Compound & Symmetry & Functional & Result \\
\hline
NaLi2YCl6 & #146 & r2SCAN & electron effective mass in the ab plane 3.7 m₀; electron effective mass along c 18 m₀ \\
SnGe2S6 & C2/c & r2SCAN+rVV10 & conduction-band effective mass 7° off the bc-plane normal 0.39 m₀; conduction-band effective mass along b 0.69 m₀; electron effective mass in a direction tilted 7 degrees from the c axis 0.92 m₀ \\
RaClF & #129 & r2SCAN+rVV10 & electron effective mass in the ab plane 0.45 m₀; electron effective mass along c 0.92 m₀ \\
Ba3CrTi2O9 & C2/m & r2SCAN+U & conduction-band effective mass along b 0.56 m₀; effective mass of electrons at an angle of 20° to [101] 0.73 m₀ \\
Cs2KAu3Bi2 & #166 & r2SCAN+rVV10 & electron effective mass in the ab plane 0.33 m₀; electron effective mass along c 1.9 m₀ \\
YCu2ScO2Se2 & #99 & r2SCAN & electron effective mass in the ab plane 2.8 m₀; electron effective mass along c 0.68 m₀ \\
SrEu2Ti2O7 & #139 & r2SCAN & electron effective mass in the ab plane 1.6 m₀; electron effective mass along c 5.9 m₀ \\
Ac2TcO5 & #87 & r2SCAN & electron effective mass in the ab plane 6.8 m₀; electron effective mass along c 10 m₀ \\
La3AcZr4O14 & #166 & r2SCAN & electron effective mass in the ab plane 1.2 m₀; electron effective mass along c 1.4 m₀ \\
Zn2Ni3O8 & P63mc & r2SCAN+U & electron effective mass in the ab plane 1.2 m₀; electron effective mass along c 1.2 m₀ \\
Na2LiTlCl6 & #146 & r2SCAN+rVV10 & electron effective mass in the ab plane 1.6 m₀; electron effective mass along c 1.7 m₀ \\
BiMnSe2Br & #12 & r2SCAN+rVV10 & conduction-band effective mass along b 0.20 m₀; electron effective mass in a direction tilted 14 degrees from the perpendicular to the ab plane 0.58 m₀; electron effective mass at 14° from the a axis 1.2 m₀ \\
TlCdVO4 & P21/m & r2SCAN+rVV10 & electron effective mass at 6° from the a axis 1.3 m₀; conduction-band effective mass along b 3.1 m₀; electron effective mass in a direction tilted 6 degrees from the perpendicular to the ab plane 4.1 m₀ \\
Na2PrSmSe4 & P2/m & r2SCAN+rVV10 & electron effective mass at 6° from the a axis 0.46 m₀; conduction-band effective mass along b 0.48 m₀; electron effective mass in a direction tilted 6 degrees from the perpendicular to the ab plane 0.66 m₀ \\
Cs2Pt3Se4 & #69 & r2SCAN+rVV10 & electron effective mass along a 0.60 m₀; electron effective mass along c 1.3 m₀; conduction-band effective mass along b 2.1 m₀ \\
paraelectric hexagonal YMnO3 & P63/mmc & r2SCAN+U & electron effective mass in the ab plane 0.63 m₀; electron effective mass along c 27 m₀ \\
Cs4Hg2PbSn & #38 & r2SCAN & conduction-band effective mass along b 0.45 m₀; electron effective mass along c 0.68 m₀; electron effective mass along a 1.2 m₀ \\
Y2CBr2 & #166 & r2SCAN+rVV10 & electron effective mass in the ab plane 0.38 m₀; electron effective mass along c 18 m₀ \\
NbP2O7 & P21 & r2SCAN & electron effective mass at 12° from the a axis 1.5 m₀; conduction-band effective mass along b 8.9 m₀; electron effective mass in a direction tilted 12 degrees from the perpendicular to the ab plane 19 m₀ \\
KAmSiS4 & P21 & r2SCAN+rVV10 & me* along [101] 8.5 m₀; conduction-band effective mass along b 11 m₀; effective mass of electrons at an angle of 14° to [10−1] 14 m₀ \\
(H5O2)2(SeO4) & #114 & r2SCAN+rVV10 & electron effective mass in the ab plane 0.65 m₀; electron effective mass along c 0.74 m₀ \\
MgNiMnO(PO4)2 & #62 & r2SCAN+U & conduction-band effective mass along b 0.34 m₀; electron effective mass along a 3.6 m₀; electron effective mass along c 7.8 m₀ \\
EuFe2Cl8 & #13 & r2SCAN+U+rVV10 & electron effective mass along c 5.7 m₀; conduction-band effective mass along b 10 m₀ \\
Sr2MnN3 & Cmce & r2SCAN & conduction-band effective mass along b 1.6 m₀; electron effective mass along c 1.8 m₀; electron effective mass along a 2.0 m₀ \\